Simulation summary

Formula & Symmetry & Theory & Result \\
\hline
FePdSbO5 & P2/m & r²SCAN+U+rVV10 & cell volume 910.4 Å³; number of atoms in the cell 80; volume per atom 11.38 Å³ \\
Ga2 Ir3 La1 & #191 & r2SCAN & cell volume (Z = 1) 106.1 Å³; volume per atom 17.68 Å³ \\
ordered AlP0.5Sb0.5 & #156 & PET-OMAD-S (machine-learned potential) & cell volume 97.81 Å³; number of atoms in the cell 4 \\
ordered Rb0.5Li1.5O & #164 & PBE & cell volume 125.8 Å³; number of atoms in the cell 6 \\